Calculated properties

rhombohedral Fe2Co2PdPtMn2 (space group R3m, rhombohedral) was studied in r2SCAN+rVV10 (remark: another spin order may be lower), where its total magnetic moment equals 17.75 μB/formula unit.

Within DFT (r2SCAN), rhombohedral CoInF6 (space group R-3, rhombohedral) is found to have a total magnetic moment of 0.00 μB/formula unit.